At the r2SCAN+U level, Bi₃CuO₆ (P2₁) shows a dNN(Cu–O) of 1.94 Å and a dNN(Bi–O) of 2.14 Å. At the r²SCAN level, Rb₃InP₂ (Ibam) shows a lowest zone-centre optic mode frequency (negative when imaginary) of 42.14 cm-1.